Computed values

* Cd2ZnSe2S in Cmc2_1: the study of doping limits (r2SCAN, against HSE06's band edges) upper limit of the Fermi level under n-type doping, measured down from the CBM -0.64 eV, p-type pinning energy relative to the VBM -0.29 eV
* Ag2SiS3 in P2_1/c: the study of doping limits (r2SCAN+rVV10, against HSE06's band edges) upper limit of the Fermi level under n-type doping, measured down from the CBM 1.039 eV, p-type pinning energy relative to the VBM 0.34 eV
* Ba3Sr3Sc2Ir2O12 in R32: the study of doping limits (r2SCAN, against HSE06's band edges) upper limit of the Fermi level under n-type doping, measured down from the CBM 2.26 eV
* alpha-strontium metatantalate: the study of doping limits (r2SCAN, against HSE06's band edges) upper limit of the Fermi level under n-type doping, measured down from the CBM -0.50 eV, p-type pinning energy relative to the VBM 1.63 eV, min(n-type doping limit below CBM, p-type doping limit above VBM) -0.50 eV